Computed values

Task: estimate the r2SCAN meta-GGA result for Ti11Se4 (C2/m, no. 12).
Answer: cell volume (Z = 6) 1494 Å³ and volume per atom 16.60 Å³

Task: estimate the PET-MAD-S 1.6 (machine-learned potential) result for A7 Sb.
Answer: cell volume (hexagonal axes, 6 atoms) 190.1 Å³